- Ir₂FeSn intermetallic (P4/mmm): DFT-PBEsol phonon-limited resistivity at 300 K along the best direction 43.18 μΩ cm, size of the mean spin polarisation of a current that phonons alone scatter 0.00 %, largest spin polarisation along any direction of a current that phonons alone scatter 0.00 %
- Hf₂Fe₃Co intermetallic (R3̄m): DFT-PBEsol phonon-limited resistivity at 300 K along the best direction 30.16 μΩ cm, mean spin polarisation of a current that phonons alone scatter 53 %, size of the mean spin polarisation of a current that phonons alone scatter 53 %, largest spin polarisation along any direction of a current that phonons alone scatter 67 %
- dihafnium nitride (Pnnm): DFT (r2SCAN) phonon-limited resistivity at 300 K along the best direction 17.38 μΩ cm, ratio of the highest to the lowest resistivity by direction 2.49, phonon-limited resistivity at 77 K by Ziman's formula in r2SCAN 3.78 μΩ cm, rise of the phonon-limited resistivity with temperature at 300 K in r2SCAN 0.404 % per K, Drude lifetime of the electrons at 300 K in r2SCAN 10.9 fs, plasma energy in r2SCAN 4.00 eV